DFT results

Task: estimate the PBEsol result for rhombohedral barium aluminum oxide (Ba3Al4O9) (R-3m).
Answer: calculated smallest direct gap 4.122 eV